Formula & Space group & Functional & Computed band gap [eV] \\
\hline
Pb3S2Cl2 & C2/m & HSE & 2.3 \\
CaB$_{2}$O$_{4}$(II) & - & HSE & 7.9 \\